Computed values

| formula | symmetry | method | result |
|---|---|---|---|
| Cu4Zn2Si2Te7Se | P1 | DFT (PBEsol) | unit cell volume 406.2 Å³; number of formula units Z 1 |
| Sn2C3Si3 | R3m | DFT (PBEsol) | unit cell volume (hexagonal axes) 398.3 Å³; number of atoms in the cell 24; volume per atom 16.60 Å³ |
| InGa2AlO6 | C2/c | MACE-MPA-0 (machine-learned potential) | unit cell volume 456.3 Å³; number of atoms in the cell 40 |
| lithium copper zirconium oxide (LiCu3Zr2O6) | C2/m | DFT (r2SCAN) | unit cell volume (24 atoms) 312.0 Å³ |
| lithium thallium fluoride (LiTl3F6) | Fm-3m | DFT (r2SCAN) | unit cell volume (Z = 4) 612.0 Å³; volume per atom 15.30 Å³ |
| cadmium zinc sulfide (Cd3ZnS4) | P-43m | DFT (r2SCAN) | unit cell volume (8 atoms) 190.4 Å³ |
| Cu2NI | C2 | DFT (PBEsol) | unit cell volume 154.5 Å³; number of formula units Z 2 |
| Mo2S3Se | P3m1 | PET-OMAD-S+D3(BJ) (machine-learned potential) | unit cell volume (6 atoms) 101.1 Å³ |
| P4S5 | P1 | r²SCAN+D4 | unit cell volume 239.8 Å³; number of atoms in the cell 9 |
| Ti-W-Co compound Ti5WCo4 | P4/mmm | EAM (force field) | unit cell volume (Z = 1) 147.8 Å³ |
| Sc3AlN4 | Pm-3m | DFT (PBE) | unit cell volume 87.31 Å³; number of formula units Z 1 |
| zirconium arsenide (Zr2As) | P4/nmm | optB86b-vdW | unit cell volume (Z = 2) 117.9 Å³ |
| C17H18O5 | C2 | r²SCAN+rVV10 | unit cell volume (160 atoms) 1427 Å³ |
| KHI2 | C2/m | r²SCANh | unit cell volume (Z = 2) 327.6 Å³; volume per atom 40.95 Å³ |
| Rb2PbGeO4 | C2 | DFT (r2SCAN) | unit cell volume (16 atoms) 342.4 Å³; volume per atom 21.40 Å³ |
| Mn-Fe-Ir compound MnFeIr6 | P4/mmm | DFT (r2SCAN) | unit cell volume 111.0 Å³; number of formula units Z 1; volume per atom 13.87 Å³ |
| barium calcium oxide (Ba3Ca2O5) | R-3m | DFT (r2SCAN) | unit cell volume (hexagonal axes, 60 atoms) 1084 Å³ |
| indium aluminum nitride (In2AlN3) | I-4m2 | optB86b-vdW | unit cell volume (Z = 2) 166.1 Å³ |
| scheelite-type zirconium orthogermanate | - | DFT (r2SCAN) | unit cell volume (24 atoms) 251.5 Å³ |
| Al3InO4 | Amm2 | MACE-MPA-0+D3(BJ) (machine-learned potential) | unit cell volume (16 atoms) 222.8 Å³ |
| calcium zinc oxide (Ca3Zn2O5) | R-3m | DFT (r2SCAN) | unit cell volume (hexagonal axes, Z = 3) 359.1 Å³ |
| Ga5N4As | R3m | GFN1-xTB (tight binding) | unit cell volume (hexagonal axes) 450.6 Å³; number of atoms in the cell 30 |
| tungsten molybdenum nitride (W2MoN3) | P-6m2 | PET-MAD-S 1.6 (machine-learned potential) | unit cell volume (6 atoms) 60.68 Å³ |
| cubic barium titanium oxide | Pm-3m | DFT (PBE) | unit cell volume 65.42 Å³; number of formula units Z 1 |
| Ta2Fe6B | I4/mmm | DFT (r2SCAN) | unit cell volume 214.0 Å³; number of atoms in the cell 18 |
| Mg-Sn compound MgSn2 | R-3m | DFT (r2SCAN) | unit cell volume (hexagonal axes) 248.1 Å³; number of formula units Z 3 |
| Hf-Nb-Mn compound Hf2NbMn3 | Amm2 | DFT (r2SCAN) | unit cell volume (24 atoms) 404.9 Å³ |
| InAlBSb3 | Pmn21 | DFT (PBEsol) | unit cell volume 316.6 Å³; number of atoms in the cell 12; volume per atom 26.38 Å³ |
| V7Tc7Ni3Al4B14 | Amm2 | DFT (r2SCAN) | unit cell volume 695.1 Å³; number of atoms in the cell 70 |
| Na2ScO6Cl | R-3 | DFT (PBEsol) | unit cell volume (hexagonal axes, Z = 3) 300.8 Å³ |
| In5AlP6 | Pm | DFT (PBE) | unit cell volume (12 atoms) 304.8 Å³ |
| Ga7N3SbAs3 | R3 | PET-OMAD-S (machine-learned potential) | unit cell volume (hexagonal axes, Z = 3) 735.1 Å³ |